TiSi3O8 (space group Pmmm); GGA-PBEsol; volume 8.5 Å³ per atom
MgRu (space group P4/mmm), non-spin-polarized; r²SCAN; volume 15.2 Å³ per atom